{"compound": "Ce2Rh6H", "space_group": "#225", "method": "r2SCAN meta-GGA", "Ce 5d contribution to N(E_F) in states per eV per Ce atom": 0.38, "Ce 4f contribution to N(E_F) in states per eV per Ce atom": 0.36, "Rh 4d contribution to N(E_F) in states per eV per Rh atom": 0.78, "H 1s contribution to N(E_F) in states per eV per H atom": 0.014}
{"compound": "Y4NiPd3", "space_group": "Pmm2", "method": "r2SCAN meta-GGA", "Y 4d contribution to N(E_F) in states per eV per Y atom": 0.81, "Ni 3d contribution to N(E_F) in states per eV per Ni atom": 0.32, "Pd 4d contribution to N(E_F) in states per eV per Pd atom": 0.11}
{"compound": "La2Fe12P7", "space_group": "#6", "method": "r2SCAN meta-GGA", "La 5d contribution to N(E_F) in states per eV per La atom": 0.29, "La 4f contribution to N(E_F) in states per eV per La atom": 0.067, "Fe 3d contribution to N(E_F) in states per eV per Fe atom": 0.64, "P 3p contribution to N(E_F) in states per eV per P atom": 0.12}
{"compound": "Y5In2Si", "space_group": "#55", "method": "r2SCAN meta-GGA", "Y 4d contribution to N(E_F) in states per eV per Y atom": 0.67, "In 5s contribution to N(E_F) in states per eV per In atom": 0.008, "In 5p contribution to N(E_F) in states per eV per In atom": 0.29, "Si 3p contribution to N(E_F) in states per eV per Si atom": 0.20}
{"compound": "Ni15Zn4Ga", "space_group": "P4/mmm", "method": "r2SCAN meta-GGA", "Ni 3d contribution to N(E_F) in states per eV per Ni atom": 0.65, "Zn 3d contribution to N(E_F) in states per eV per Zn atom": 0.023, "Ga 4s contribution to N(E_F) in states per eV per Ga atom": 0.15, "Ga 4p contribution to N(E_F) in states per eV per Ga atom": 0.14}
{"compound": "Au3Al", "space_group": "#12", "method": "r2SCAN meta-GGA", "Au 5d contribution to N(E_F) in states per eV per Au atom": 0.074, "Al 3p contribution to N(E_F) in states per eV per Al atom": 0.33}
{"compound": "Ag6Ga5", "space_group": "#12", "method": "r2SCAN meta-GGA", "Ag 4d contribution to N(E_F) in states per eV per Ag atom": 0.056, "Ga 4s contribution to N(E_F) in states per eV per Ga atom": 0.12, "Ga 4p contribution to N(E_F) in states per eV per Ga atom": 0.33}
{"compound": "Zr2Be2Al", "space_group": "P4/mbm", "method": "r2SCAN meta-GGA", "Zr 4d contribution to N(E_F) in states per eV per Zr atom": 0.80, "Al 3p contribution to N(E_F) in states per eV per Al atom": 0.13}
{"compound": "Co3IrPt4", "space_group": "#51", "method": "r2SCAN meta-GGA", "Co 3d contribution to N(E_F) in states per eV per Co atom": 0.92, "Ir 5d contribution to N(E_F) in states per eV per Ir atom": 1.22, "Pt 5d contribution to N(E_F) in states per eV per Pt atom": 0.44}
{"compound": "Ca2LaRh2", "space_group": "Immm", "method": "r2SCAN meta-GGA", "Ca 3d contribution to N(E_F) in states per eV per Ca atom": 0.27, "La 5d contribution to N(E_F) in states per eV per La atom": 0.63, "La 4f contribution to N(E_F) in states per eV per La atom": 0.063, "Rh 4d contribution to N(E_F) in states per eV per Rh atom": 0.19}
{"compound": "SrAg3In4", "space_group": "#123", "method": "r2SCAN meta-GGA", "Sr 4d contribution to N(E_F) in states per eV per Sr atom": 0.46, "Ag 4d contribution to N(E_F) in states per eV per Ag atom": 0.054, "In 5s contribution to N(E_F) in states per eV per In atom": 0.084, "In 5p contribution to N(E_F) in states per eV per In atom": 0.45}
{"compound": "MoSb2", "space_group": "#36", "method": "r2SCAN meta-GGA", "Mo 4d contribution to N(E_F) in states per eV per Mo atom": 0.28, "Sb 5s contribution to N(E_F) in states per eV per Sb atom": 0.009, "Sb 5p contribution to N(E_F) in states per eV per Sb atom": 0.053}
{"compound": "Pd5In", "space_group": "#189", "method": "r2SCAN meta-GGA", "Pd 4d contribution to N(E_F) in states per eV per Pd atom": 0.69, "In 5s contribution to N(E_F) in states per eV per In atom": 0.074, "In 5p contribution to N(E_F) in states per eV per In atom": 0.18}
{"compound": "La3Pt3Ga", "space_group": "C2/m", "method": "r2SCAN meta-GGA", "La 5d contribution to N(E_F) in states per eV per La atom": 0.86, "La 4f contribution to N(E_F) in states per eV per La atom": 0.094, "Pt 5d contribution to N(E_F) in states per eV per Pt atom": 0.15, "Ga 4s contribution to N(E_F) in states per eV per Ga atom": 0.061, "Ga 4p contribution to N(E_F) in states per eV per Ga atom": 0.54}
{"compound": "La2Au3Ge", "space_group": "#69", "method": "r2SCAN meta-GGA", "La 5d contribution to N(E_F) in states per eV per La atom": 0.87, "La 4f contribution to N(E_F) in states per eV per La atom": 0.11, "Au 5d contribution to N(E_F) in states per eV per Au atom": 0.068, "Ge 4s contribution to N(E_F) in states per eV per Ge atom": 0.018, "Ge 4p contribution to N(E_F) in states per eV per Ge atom": 0.48}
{"compound": "ZrTi2Ga", "space_group": "#10", "method": "r2SCAN meta-GGA", "Zr 4d contribution to N(E_F) in states per eV per Zr atom": 0.95, "Ti 3d contribution to N(E_F) in states per eV per Ti atom": 0.99, "Ga 4s contribution to N(E_F) in states per eV per Ga atom": 0.015, "Ga 4p contribution to N(E_F) in states per eV per Ga atom": 0.20}
{"compound": "ordered TiGa1.5Al0.5", "space_group": "#65", "method": "r2SCAN meta-GGA", "Ti 3d contribution to N(E_F) in states per eV per Ti atom": 0.76, "Ga 4s contribution to N(E_F) in states per eV per Ga atom": 0.025, "Ga 4p contribution to N(E_F) in states per eV per Ga atom": 0.10, "Al 3p contribution to N(E_F) in states per eV per Al atom": 0.12}
{"compound": "MnRuRhAl", "space_group": "#216", "method": "r2SCAN meta-GGA", "Mn 3d contribution to N(E_F) in states per eV per Mn atom": 0.45, "Ru 4d contribution to N(E_F) in states per eV per Ru atom": 0.77, "Rh 4d contribution to N(E_F) in states per eV per Rh atom": 0.43, "Al 3p contribution to N(E_F) in states per eV per Al atom": 0.11}
{"compound": "Ba3Zn4Si2", "space_group": "#12", "method": "r2SCAN meta-GGA", "Ba 5d contribution to N(E_F) in states per eV per Ba atom": 0.77, "Zn 3d contribution to N(E_F) in states per eV per Zn atom": 0.008, "Si 3p contribution to N(E_F) in states per eV per Si atom": 0.34}
{"compound": "Chevrel-phase NaMo6Se8", "method": "r2SCAN meta-GGA", "Mo 4d contribution to N(E_F) in states per eV per Mo atom": 0.89, "Se 4p contribution to N(E_F) in states per eV per Se atom": 0.38}
{"compound": "Ra4Ni3CoS8", "space_group": "#38", "method": "r2SCAN meta-GGA", "Ra 6d contribution to N(E_F) in states per eV per Ra atom": 0.063, "Ni 3d contribution to N(E_F) in states per eV per Ni atom": 0.85, "Co 3d contribution to N(E_F) in states per eV per Co atom": 0.27, "S 3p contribution to N(E_F) in states per eV per S atom": 0.12}
{"compound": "La3TeS2", "space_group": "#164", "method": "r2SCAN+rVV10", "La 5d contribution to N(E_F) in states per eV per La atom": 0.76, "La 4f contribution to N(E_F) in states per eV per La atom": 0.19, "Te 5s contribution to N(E_F) in states per eV per Te atom": 0.003, "Te 5p contribution to N(E_F) in states per eV per Te atom": 0.066, "S 3p contribution to N(E_F) in states per eV per S atom": 0.066}
{"compound": "La2Ag2Au3", "space_group": "#63", "method": "r2SCAN meta-GGA", "La 5d contribution to N(E_F) in states per eV per La atom": 0.99, "La 4f contribution to N(E_F) in states per eV per La atom": 0.12, "Ag 4d contribution to N(E_F) in states per eV per Ag atom": 0.032, "Au 5d contribution to N(E_F) in states per eV per Au atom": 0.055}
{"compound": "RbLiAmO3", "space_group": "#63", "method": "r2SCAN meta-GGA", "Am 6d contribution to N(E_F) in states per eV per Am atom": 0.045, "Am 5f contribution to N(E_F) in states per eV per Am atom": 1.16, "O 2p contribution to N(E_F) in states per eV per O atom": 0.11}
{"compound": "Sc2Pt4InSi", "space_group": "#38", "method": "r2SCAN meta-GGA", "Sc 3d contribution to N(E_F) in states per eV per Sc atom": 0.31, "Pt 5d contribution to N(E_F) in states per eV per Pt atom": 0.12, "In 5s contribution to N(E_F) in states per eV per In atom": 0.033, "In 5p contribution to N(E_F) in states per eV per In atom": 0.28, "Si 3p contribution to N(E_F) in states per eV per Si atom": 0.21}
{"compound": "Co4PdPt4", "space_group": "I4/mmm", "method": "r2SCAN meta-GGA", "Co 3d contribution to N(E_F) in states per eV per Co atom": 0.77, "Pd 4d contribution to N(E_F) in states per eV per Pd atom": 0.43, "Pt 5d contribution to N(E_F) in states per eV per Pt atom": 0.50}
{"compound": "Y4RhIn", "space_group": "F-43m", "method": "r2SCAN meta-GGA", "Y 4d contribution to N(E_F) in states per eV per Y atom": 0.60, "Rh 4d contribution to N(E_F) in states per eV per Rh atom": 0.14, "In 5s contribution to N(E_F) in states per eV per In atom": 0.008, "In 5p contribution to N(E_F) in states per eV per In atom": 0.26}
{"compound": "Zr2Ag4Zn3", "space_group": "Fmmm", "method": "r2SCAN meta-GGA", "Zr 4d contribution to N(E_F) in states per eV per Zr atom": 1.11, "Ag 4d contribution to N(E_F) in states per eV per Ag atom": 0.046, "Zn 3d contribution to N(E_F) in states per eV per Zn atom": 0.012}
{"compound": "Ti3MoGa", "space_group": "#12", "method": "r2SCAN meta-GGA", "Ti 3d contribution to N(E_F) in states per eV per Ti atom": 0.89, "Mo 4d contribution to N(E_F) in states per eV per Mo atom": 0.38, "Ga 4s contribution to N(E_F) in states per eV per Ga atom": 0.025, "Ga 4p contribution to N(E_F) in states per eV per Ga atom": 0.24}
{"compound": "Ba2Pd2Sn", "space_group": "#71", "method": "r2SCAN meta-GGA", "Ba 5d contribution to N(E_F) in states per eV per Ba atom": 0.42, "Pd 4d contribution to N(E_F) in states per eV per Pd atom": 0.25, "Sn 5s contribution to N(E_F) in states per eV per Sn atom": 0.032, "Sn 5p contribution to N(E_F) in states per eV per Sn atom": 0.98}
{"compound": "Rh6Ga5Al", "space_group": "#71", "method": "r2SCAN meta-GGA", "Rh 4d contribution to N(E_F) in states per eV per Rh atom": 0.39, "Ga 4s contribution to N(E_F) in states per eV per Ga atom": 0.041, "Ga 4p contribution to N(E_F) in states per eV per Ga atom": 0.16, "Al 3p contribution to N(E_F) in states per eV per Al atom": 0.14}
{"compound": "CaPdPtGe2", "space_group": "#129", "method": "r2SCAN meta-GGA", "Ca 3d contribution to N(E_F) in states per eV per Ca atom": 0.35, "Pd 4d contribution to N(E_F) in states per eV per Pd atom": 0.33, "Pt 5d contribution to N(E_F) in states per eV per Pt atom": 0.25, "Ge 4s contribution to N(E_F) in states per eV per Ge atom": 0.056, "Ge 4p contribution to N(E_F) in states per eV per Ge atom": 0.46}